{"compound": "CrFe5", "space_group": "No. 65", "method": "DFT (r2SCAN)", "unit-cell volume (12 atoms) [Å³]": 141.2, "volume per atom [Å³]": 11.77}
{"compound": "TlGeSe3", "space_group": "No. 9", "method": "r²SCAN+rVV10", "unit-cell volume (Z = 8) [Å³]": 1144}
{"compound": "TaMoN2", "space_group": "No. 156", "method": "DFT (PBE)", "volume of the unit cell (Z = 2) [Å³]": 84.21}
{"compound": "TaSi5Ge6", "space_group": "No. 115", "method": "DFT (PBEsol)", "unit cell volume [Å³]": 264.4, "number of atoms in the cell": 12, "volume per atom [Å³]": 22.04}
{"compound": "In5Bi", "space_group": "C2/m", "method": "DFT (r2SCAN)", "unit cell volume [Å³]": 336.7, "number of formula units Z": 2}
{"compound": "NiAs-type AlAs", "space_group": "P63/mmc", "method": "BEEF-vdW", "volume of the conventional unit cell [Å³]": 74.62, "number of atoms in the cell": 4}
{"compound": "RaMg7Zn24O32", "space_group": "P1", "method": "r²SCANh", "volume of the conventional unit cell [Å³]": 770.6, "number of formula units Z": 1}
{"compound": "Zn4SeTe3", "space_group": "No. 115", "method": "DFT (PBE)", "cell volume [Å³]": 222.7, "number of formula units Z": 1}
{"compound": "RbCs4AuP2", "space_group": "No. 166", "method": "HSE03", "cell volume (hexagonal axes) [Å³]": 913.9, "number of formula units Z": 3}
{"compound": "Cs2TlInSb2", "space_group": "P-1", "method": "r²SCAN+rVV10", "cell volume V [Å³]": 466.4, "number of formula units Z": 2}
{"compound": "YMg4Ga2", "space_group": "No. 65", "method": "DFT (r2SCAN)", "conventional cell volume [Å³]": 302.1, "number of formula units Z": 2}
{"compound": "rhombohedral neodymium oxyfluoride", "method": "DFT (PBEsol)", "cell volume V (hexagonal axes, 18 atoms) [Å³]": 258.0}
{"compound": "NbFeN2", "space_group": "P-4m2", "method": "PET-OMat-S (machine-learned potential)", "volume of the unit cell [Å³]": 46.92, "number of formula units Z": 1}
{"compound": "Cu2NiWO5", "space_group": "No. 12", "method": "r²SCAN+U", "volume of the conventional unit cell [Å³]": 458.3, "number of formula units Z": 4}
{"compound": "CsRbCaZnBr6", "space_group": "No. 216", "method": "PBE+D3", "volume of the unit cell [Å³]": 1335, "number of atoms in the cell": 40}
{"compound": "YAuAgAl", "space_group": "No. 216", "method": "DFT (PBEsol)", "volume of the unit cell (16 atoms) [Å³]": 304.9}
{"compound": "CsCl-type ScIr", "method": "DFT (r2SCAN)", "unit-cell volume [Å³]": 33.14, "number of atoms in the cell": 2}
{"compound": "In3Sn", "space_group": "No. 12", "method": "DFT (r2SCAN)", "unit-cell volume [Å³]": 212.6, "number of formula units Z": 2}
{"compound": "Ni2AuCu", "space_group": "No. 65", "method": "WC", "cell volume V (8 atoms) [Å³]": 100.4}
{"compound": "Ga8Ge", "space_group": "Fmmm", "method": "r²SCAN+rVV10", "unit cell volume [Å³]": 643.7, "number of formula units Z": 4, "volume per atom [Å³]": 17.88}
{"compound": "Ag2In3Sn", "space_group": "No. 12", "method": "DFT (r2SCAN)", "unit-cell volume (12 atoms) [Å³]": 273.8}
{"compound": "Hf3GeO8", "space_group": "P-43m", "method": "DFT (PBEsol)", "cell volume [Å³]": 125.5, "number of formula units Z": 1, "volume per atom [Å³]": 10.46}
{"compound": "Sr2LuTaN4", "space_group": "P2/m", "method": "hybrid DFT (HSE06)", "conventional cell volume [Å³]": 113.9, "number of atoms in the cell": 8}
{"compound": "CdIn2GeSbAs3", "space_group": "Cm", "method": "SevenNet-l3i5 (machine-learned potential)", "volume of the conventional unit cell (16 atoms) [Å³]": 473.9}